When a Se(10-10) [P3_121]/Si2N2O(100) [Cmc2_1] stack, fit 4 is calculated with r2SCAN+rVV10, the smallest cross-interface atomic separation is 1.85 Å.
We ran r2SCAN+rVV10 on a Ni(111) [Fm-3m]/NiO(100) [Fm-3m] stack and found that its smallest cross-interface atomic separation is 2.06 Å and its interface dipole Δ is 1.10 eV.
We ran r2SCAN+rVV10 on P-6m2 LiPd(10-11) on P-31m BaSb2O6(10-11) and found that its smallest cross-interface atomic separation is 1.84 Å and its interface dipole Δ is -0.836 eV.
We ran r2SCAN+rVV10 on a FeNi(101) [P4/mmm]/GeS(100) [Pnma] stack and found that its smallest cross-interface atomic separation is 2.28 Å and its interface dipole Δ is 0.96 eV.
When a ThN(100) [Fm-3m]/MgAl2O4(100) [Fd-3m] stack is calculated with r2SCAN+rVV10, the smallest cross-interface atomic separation is 1.97 Å.
We ran r2SCAN+rVV10 on a RhSi(100) [P2_13]/HfO2(11-1) [P2_1/c] stack and found that its smallest cross-interface atomic separation is 1.69 Å and its interface dipole Δ is 0.644 eV.
When a Sc4C3(110) [I-43d]/Li2Se(110) [Fm-3m] stack is calculated with r2SCAN+rVV10, the smallest cross-interface atomic separation is 2.08 Å.
When a Zr(0001) [P6_3/mmc]/PbTiO3(100) [P4mm] stack is calculated with r2SCAN+rVV10, the smallest cross-interface atomic separation is 2.11 Å and the interface dipole Δ is 0.94 eV.
We ran r2SCAN+rVV10 on a Pt6Si5(001) [P2_1/m]/Ar(111) [Fm-3m] stack and found that its smallest cross-interface atomic separation is 3.85 Å and its interface dipole Δ is 0.356 eV.
When an InGaAs2(001) [P-4m2] [zincblende (100)]/FeAs2(101) [Pnnm] stack is calculated with r2SCAN+rVV10, the smallest cross-interface atomic separation is 2.39 Å.
When a CuAu3(110) [Pm-3m]/CdP2(100) [Pna2_1] stack is calculated with r2SCAN+rVV10, the smallest cross-interface atomic separation is 2.34 Å and the interface dipole Δ is 0.88 eV.
When P63/mmc Zn(0001) on R-3 CaSnO3(0001) is calculated with r2SCAN+rVV10, the smallest cross-interface atomic separation is 2.67 Å and the interface dipole Δ is 2.58 eV.
When R-3m CuRhO2(11-20) on Fd-3m C(111), fit 2 is calculated with r2SCAN+rVV10, the smallest cross-interface atomic separation is 1.37 Å.
When a Pt(110) [Fm-3m]/AlP(110) [F-43m] stack is calculated with r2SCAN+rVV10, the smallest cross-interface atomic separation is 2.20 Å and the interface dipole Δ is 0.628 eV.
When a Co2FeSi(100) [Fm-3m]/NaMgAs(001) [P4/nmm] stack is calculated with r2SCAN+rVV10, the smallest cross-interface atomic separation is 2.62 Å and the interface dipole Δ is 2.46 eV.
We ran r2SCAN+rVV10 on a WB(001) [I4_1/amd]/GaAs(110) [F-43m] stack and found that its smallest cross-interface atomic separation is 2.21 Å and its interface dipole Δ is 0.06 eV.
We ran r2SCAN+rVV10 on a Ti5Si4(001) [P4_12_12]/Ba2ZnN2(001) [I4/mmm] stack and found that its smallest cross-interface atomic separation is 1.88 Å and its interface dipole Δ is 2.83 eV.
We ran r2SCAN+rVV10 on a TaO2(100) [P4_2/mnm]/HfS2(0001) [P-3m1] stack and found that its smallest cross-interface atomic separation is 2.92 Å and its interface dipole Δ is -0.35 eV.
When an YAg(100) [Pm-3m]/PbTiO3(100) [Pm-3m] stack is calculated with r2SCAN+rVV10, the smallest cross-interface atomic separation is 2.26 Å and the interface dipole Δ is -0.133 eV.
We ran r2SCAN+rVV10 on R-3c NdAlO3(01-12) on P63mc GaN(11-20) and found that its smallest cross-interface atomic separation is 1.86 Å.
We ran r2SCAN+rVV10 on a WP2(010) [Cmc2_1]/Cu2CdSiTe4(001) [I-42m] stack and found that its smallest cross-interface atomic separation is 2.23 Å and its interface dipole Δ is 0.616 eV.
When Pm-3m HfIr3(100) on I-42m Ag2ZnSnS4(001) is calculated with r2SCAN+rVV10, the smallest cross-interface atomic separation is 2.35 Å and the interface dipole Δ is 0.65 eV.
We ran r2SCAN+rVV10 on a ZrRh3(100) [Pm-3m]/Sb2Se3(100) [Pnma] stack and found that its smallest cross-interface atomic separation is 2.37 Å and its interface dipole Δ is -0.46 eV.
We ran r2SCAN+rVV10 on R-3m PtCoO2(01-12) on I-42d ZnGeAs2(101) and found that its smallest cross-interface atomic separation is 1.93 Å and its interface dipole Δ is 0.349 eV.
We ran r2SCAN+rVV10 on Cmcm ZrGe2(010) on Fm-3m LaP(100) and found that its smallest cross-interface atomic separation is 2.44 Å and its interface dipole Δ is 0.833 eV.
We ran r2SCAN+rVV10 on a Fe(100) [Im-3m]/BP(100) [F-43m] stack and found that its smallest cross-interface atomic separation is 2.22 Å.
When an AlGa3N4(010) [Cm] [wurtzite (11-20)]/Cu3VS4(100) [P-43m] stack is calculated with r2SCAN+rVV10, the smallest cross-interface atomic separation is 1.89 Å.
We ran r2SCAN+rVV10 on P63/mmc C(0001) on Fm-3m HfO2(111) and found that its smallest cross-interface atomic separation is 3.02 Å and its interface dipole Δ is -0.29 eV.
We ran r2SCAN+rVV10 on Pm-3m TbZn(110) on P63mc AlN(11-20) and found that its smallest cross-interface atomic separation is 2.24 Å and its interface dipole Δ is -0.215 eV.
When P3121 GeO2(10-11) on Pnma SrV2O6(001) is calculated with r2SCAN+rVV10, the smallest cross-interface atomic separation is 1.77 Å.
We ran r2SCAN+rVV10 on an AgLaOS(001) [P4/nmm]/SnO2(110) [P4_2/mnm] stack and found that its smallest cross-interface atomic separation is 2.18 Å.
When a ZrSe3(101) [P2_1/m]/InP(100) [F-43m] stack is calculated with r2SCAN+rVV10, the smallest cross-interface atomic separation is 2.26 Å and the interface dipole Δ is 0.447 eV.